First-principles data

r2SCAN+D4 run on As2Se3 (R-3m) finished: unit-cell volume (hexagonal axes) = 348.2 Å³, number of atoms in the cell = 15
PBEsol run on B1 LaSe finished: unit-cell volume (Z = 4) = 218.2 Å³
LDA run on SbN2Se2 (C2/m) finished: unit-cell volume (10 atoms) = 237.1 Å³
r2SCAN run on Be2GaAl5Si2N10 (P21) finished: unit-cell volume = 387.2 Å³, number of formula units Z = 2